| crystal | symmetry | method | direct absorption at 589 nm [per μm] | efficiency of an ideal solar cell 0.5 μm thick by direct absorption [%] |
|---|---|---|---|---|
| Fr2NpI6 | Fm-3m | r2SCAN+rVV10 shifted to the HSE06 gap | 0.00 | 16.7 |
| Ca3AsCl3 | Pm-3m | r2SCAN+rVV10 shifted to the HSE06 gap | 0.00 | 8.2 |
| cubic Au3KSe4Ti | P-43m | r2SCAN+rVV10 shifted to the HSE06 gap | 6.1 | 12.4 |
| TiVF6 | Fm-3m | r2SCAN+U shifted to the HSE06 gap | 32 | 24.7 |
| ZnTe | F-43m | r2SCAN+rVV10 shifted to the HSE06 gap | 0.00 | 14.7 |
| cubic AlHfIrZn | F-43m | r2SCAN shifted to the HSE06 gap | 76 | 4.4 |
| D03 GaV3 | - | r2SCAN shifted to the HSE06 gap | 66 | 25.8 |
| cubic Ba2BiInO6 | Pn-3 | r2SCAN shifted to the HSE06 gap | 8.6 | 21.2 |
| half-Heusler IrNbSn | - | r2SCAN shifted to the HSE06 gap | 9.5 | 17.4 |